Calculated properties

With r2SCAN+rVV10, we obtain for Pt4CoAl5 [P4/mmm] (on the lattice of Rh4CoAl5) a density of states within about 0.2 eV of the Fermi energy of 0.299 states/eV per atom, a spin polarization near E_F of 9.08 % and a maximum local spin moment of 0.960 Bohr magnetons.
Calculations on antisite selenium on the sulfur sublattice in AgAlSeS [Cc] (in the growth that favours it most) with r2SCAN with HSE06 band edges yield a formation energy ΔE_f with the Fermi level at the center of the bandgap of 0.01 eV.
Calculations on Fe6BSi2 [P-62m] (+1.5% biaxial strain in the (0001) plane) with GGA-PBEsol yield a density of states within about 0.2 eV of the Fermi energy of 0.632 states/eV per atom, a spin polarization near E_F of -36.87 %, a maximum local spin moment of 2.148 Bohr magnetons, an elastic strain energy of 4.751 meV atom⁻¹ and an average of the two in-plane principal stresses (tension taken as positive) of 4.865 GPa.
Calculations on Ca₂HoTaO₆ [P2₁/c] with r²SCAN yield a 44 component of the elastic stiffness tensor in Voigt notation of 87.2 GPa, a 55 component of the elastic stiffness tensor in Voigt notation of 75.3 GPa, a 66 component of the elastic stiffness tensor in Voigt notation of 95.9 GPa, a 15 component of the elastic stiffness tensor in Voigt notation of 0.6 GPa, a 25 component of the elastic stiffness tensor in Voigt notation of 13.1 GPa and a 35 component of the elastic stiffness tensor in Voigt notation of -17.1 GPa.
With r²SCAN, we obtain for PdGaAl₂ [P2₁/m] a theoretical band gap of 0.00 eV.
Calculations on Cu₅As [Cmmm] with r²SCAN yield a real relative permittivity (n² − k²) at 633 nm of -6.7 and an imaginary permittivity ε″ at 633 nm of 13.
With r²SCAN, we obtain for Ga2Al2N3Sb [Amm2] a ρ of 4.662 g/cm^3, a nearest-neighbor distance averaged over all atoms of 1.990 angstrom, an a of 3.208 angstrom, a length of lattice vector b of 7.736 angstrom, a c-axis length of 10.25 angstrom and a mean N-site bond distance (CN = 4) of 2.074 angstrom.
Calculations on Ce₃CI₅ [P-1] with r2SCAN+U shifted to the HSE06 gap yield a n_∞ of 2.62, an electronic dielectric constant of 6.86, an optical constant n at 589 nm of 2.87, a long-wavelength refractive-index anisotropy of 0.143, a birefringence (λ = 589 nm) of 0.525 and a lowest photon energy with direct absorption coefficient α_dir ≥ 1 μm⁻¹ of 0.78 eV.
Calculations on Tb₂ZrS₅ [Pnma] with r2SCAN shifted to the HSE06 gap yield a n_∞ of 2.81, an electronic dielectric constant of 7.90, an optical constant n at 589 nm of 3.06, a long-wavelength refractive-index anisotropy of 0.072, a birefringence (λ = 589 nm) of 0.112 and a lowest photon energy with direct absorption coefficient α_dir ≥ 1 μm⁻¹ of 2.49 eV.
Calculations on Yb3InN2 [P63/mmc] with r²SCAN yield a density of states within about 0.4 eV of the Fermi energy of 0.935 states/eV per atom.
Calculations on ScFe₃ [R-3m] with r²SCAN (remark: metallic, and in good metals electrons carry most of the heat) yield a ratio of bulk modulus to shear modulus of 1.88, a longitudinal sound velocity of 5.80 km s⁻¹, a transverse elastic wave velocity v_t of 3.24 km s⁻¹, a mean sound speed of 3.60 km s⁻¹, a T_Debye of 442 K and a κ_ph,min of 1.2 W/m-K.
Calculations on Ga2TeS [P63mc] (+2.4% biaxial strain in the (0001) plane) with MACE-MPA-0+D3(BJ) (machine-learned potential) (remark: without LO-TO splitting) yield an ω_max(Γ) of 275 cm⁻¹.
Calculations on TiMnPt₁₄ [P4/mmm] with r²SCAN yield a mean Bader charge on titanium atoms of 1.71 e, a mean Bader charge on manganese atoms of 1.13 e and a mean Bader charge on platinum atoms of -0.20 e.
Calculations on R-3m Pt3Te4(0001) on I41/amd ZrSiO4(100) with r2SCAN+rVV10 yield a shortest nearest-neighbor distance across the interface of 3.15 angstrom and an interface dipole of -0.11 eV.
With r²SCAN, we obtain for Ba5V3O12Cl [P63/m] (at 300 K) a lattice thermal conductivity of 1.2 W/m-K, an isotope-pure lattice thermal conductivity (LTC) of 1.2 W/m-K, a κ_lat (grain size 100 nm) of 0.95 W/m-K, a thermal diffusivity due to phonons of 0.63 mm²/s, an isochoric volumetric heat capacity of 1.84 MJ/(m³ K) and a heat-capacity-weighted relative anharmonic linewidth (% of phonon frequency) of 4.7.
With r2SCAN's bands fitted to HSE06's (with spin-orbit coupling), we obtain for LiMoO2 [P-1] a HSE06 band gap of the underlying bands, including spin–orbit coupling of 1.80 eV.